Calculated properties

GaNi$_{5}$Si (P4/mmm) by r2SCAN → logarithmic volume derivative of the magnetic moment 3.02, bulk modulus −V(∂P/∂V) 196 GPa